Simulation summary

At the HSE06 + SOC level, negative charge carriers (e⁻) in F6 K2 Ti1 (space group P-3m1) (remark: The electrons are so heavy that they may hop rather than move in bands, which the calculation assumes) shows a 300 K Seebeck coefficient when doped to 1e+18 carriers per cubic centimeter of -885 μV/K, a 300 K Seebeck coefficient when doped to 1e+19 carriers per cubic centimeter of -687 μV/K, a 300 K Seebeck coefficient when doped to 1e+20 carriers per cubic centimeter of -489 μV/K and a 300 K Seebeck coefficient when doped to 1e+21 carriers per cubic centimeter of -291 μV/K.
At the r²SCAN+rVV10 with HSE06 band edges level, 1L-PdS2/1L-PtTeS shows a CBO (PdS2 − PtTeS) of 1.058 eV.
According to HSE06, Cs1 H1 Se1 Si1 Te1 (space group Cm) has a calculated E_gap of 1.9 eV.
According to r2SCAN, N1 V8 (space group P4_2/mnm) has a ΔE_f of -0.4 eV/atom.